DFT results

| formula | space group | functional | DOS near EF (about ±0.4 eV) [states/eV per atom] |
|---|---|---|---|
| ScTiZr6Cu4 | I4mm | DFT (LDA) | 0.757 |